Au<sub>5</sub>Mg (P-62m)
functional: r2SCAN
optical dielectric constant (real part, 633 nm): -17
imaginary part of the dielectric function at 633 nm: 7.0

Ti<sub>3</sub>GeN (Cmcm)
functional: r2SCAN
elastic tensor component C<sub>44</sub>: 109 GPa
elastic tensor component C<sub>55</sub>: 136 GPa
elastic tensor component C<sub>66</sub>: 153 GPa

K<sub>2</sub>GeSe<sub>3</sub> (P-1), p-type transport
functional: HSE06 + spin-orbit coupling
maximum S²σ/τ at 300 K: 11 ×10¹⁰ W/(m K² s)
maximum S²σ/τ at 600 K: 16 ×10¹⁰ W/(m K² s)
maximum S²σ/τ at 900 K: 16 ×10¹⁰ W/(m K² s)

BiYK<sub>2</sub>S<sub>4</sub> (P2/m), antimony atom occupying a bismuth lattice site (Sb<sub>Bi</sub>), 1 in 4
functional: HSE06
theoretical widest DOS gap near the Fermi level E<sub>F</sub>: 2.484 eV
theoretical E<sub>gap</sub> (HOMO-LUMO): 2.484 eV

LiCl3 (P21/m)
functional: r2SCAN+rVV10
electron eff. mass (27° off the (100) normal): 2.3 mₑ
electron effective mass along [010]: 2.7 mₑ

YbCO<sub>3</sub> (Pmmn)
functional: r2SCAN
theoretical smallest same-k valence-to-conduction gap with SOC: 0.58 eV

Mn<sub>3</sub>GeN (Cmcm)
functional: r2SCAN
volume per atom: 13 Å3/atom

InAu<sub>2</sub>BaS<sub>4</sub> (I222)
functional: r2SCAN+SOC
mean density of states in a window of roughly ±0.2 eV centred on E<sub>F</sub>: 0.327 states/eV per atom

Mg16InAl12 (I-43m)
functional: r2SCAN
N_5s(E<sub>F</sub>) of In in states/(eV·In atom): 0.092
N_5p(E<sub>F</sub>) of In in states/(eV·In atom): 0.31
N_3p(E<sub>F</sub>) of Al in states/(eV·Al atom): 0.28

hexagonal delafossite CuScO<sub>2</sub>, +1.12% shear strain between [0001] and [11-20]
functional: r2SCAN
lowest zone-center optical phonon frequency (negative if imaginary): 49.76 cm^-1

GaFeMn<sub>2</sub> (110) surface (Fm-3m), 6.1 Å film
functional: HSE06
remark: doubtful: the cells may be in different spin or electronic states, so their differences needn't come from the stated change
net magnetization: 2.4 μB/atom

Mn<sub>2</sub>MgF<sub>6</sub> (R-3), at 300 K
functional: r2SCAN+U
upper cut-off frequency enclosing 50% of the integrated spectral thermal conductivity κ(ω) for 100 nm grains: 55 cm^-1
upper cut-off frequency enclosing 90% of the integrated spectral thermal conductivity κ(ω) for 100 nm grains: 171 cm^-1